crystal	symmetry	method	energy of formation [eV per atom]	expt.
Li₂PtAl	No. 216	r²SCAN	-0.73	-
ScAlN₂	No. 123	LDA	-1.79	-
Ag2HgI4	P21	r²SCAN	-0.31	-
wurtzite CdTe	P63mc	PBE	-0.46	CdTe (F-43m): formation enthalpy = -102.6 kJ/mol, or -0.5317 eV/atom (298 K)
MgIn₂S₄ (magnesium indium sulfide)	No. 91	r²SCAN	-1.04	-
LiMg₂Ag	No. 225	r²SCAN	-0.19	-
CeNi11Sb	Imm2	PBE	-0.15	-
OsIrAl₂	No. 225	PBEsol	-0.68	-
Na2MgF4	C2/m	rev-vdW-DF2	-3.13	-
CsRbO	No. 62	r²SCAN	-1.06	-
RhIn₃	No. 221	PBEsol	0.04	-
Bi2TaO5F	Pca21	r²SCAN	-2.27	-